DFT results

In2AlGaSe6 (indium aluminum gallium selenide) [P1], at 6 GPa by DFT (PBEsol) → lowest optical phonon at the zone centre (negative if imaginary) 44.29 cm⁻¹
Pd-Au-In compound PdAuIn2 [Fm-3m] by DFT (PBEsol) → lowest optical phonon at the zone centre (negative if imaginary) 74.98 cm⁻¹
Mn-Fe-Ni compound Mn5Fe2Ni7 [P4/mmm] by DFT (PBEsol) → lowest optical phonon at the zone centre (negative if imaginary) 64.16 cm⁻¹
lonsdaleite Si, +1.5% biaxial strain in the (0001) plane by PET-OMat-S (machine-learned potential) → lowest optical phonon at the zone centre (negative if imaginary) 109.9 cm⁻¹, mean lattice thermal conductivity at 300 K 103.8 W/(m K), lattice thermal conductivity across the c axis at 300 K 105.9 W/(m K), lattice thermal conductivity along the c axis at 300 K 99.62 W/(m K), mean lattice thermal conductivity at 300 K with a single isotope of each element 109.9 W/(m K) [lab value: unstrained Si (Fd-3m): thermal conductivity = 150 W/(m K) (bulk); unstrained Si (diamond cubic, Fd-3m): thermal conductivity = 150 W/(m K) (300 K); unstrained Si (diamond, Fd-3m): thermal conductivity = 1.5 W/(cm K)]
Ge2BiSbSe5 [Cm] by DFT (r2SCAN) → lowest optical phonon at the zone centre (negative if imaginary) -75.42 cm⁻¹
MgHg4STe4 [I-4m2] by PET-OMat-S (machine-learned potential) → lowest optical phonon at the zone centre (negative if imaginary) 17.07 cm⁻¹
GeCd2Zn3O6 [R3] by DFT (r2SCAN) → lowest optical phonon at the zone centre (negative if imaginary) 65.44 cm⁻¹
Au2SiS3 [Cmc21] by DFT (r2SCAN) → lowest optical phonon at the zone centre (negative if imaginary) 34.49 cm⁻¹
SrRh2As2 [I4/mmm], +2.4% uniaxial strain along [001] by DFT (r2SCAN) → lowest optical phonon at the zone centre (negative if imaginary) 90.00 cm⁻¹
Ti-Co-Ga compound TiCo4Ga [F-43m], on the lattice of LuCo4Ga by DFT (r2SCAN) (remark: doubtful) → lowest optical phonon at the zone centre (negative if imaginary) 70.70 cm⁻¹
CuAg3Si2Se6 [P1], at 1 GPa by DFT (PBEsol) → lowest optical phonon at the zone centre (negative if imaginary) 26.44 cm⁻¹
YRh2NiB (yttrium rhodium nickel boride) [P4/mmm], +1% uniaxial strain along [100] by DFT (r2SCAN) → lowest optical phonon at the zone centre (negative if imaginary) 80.52 cm⁻¹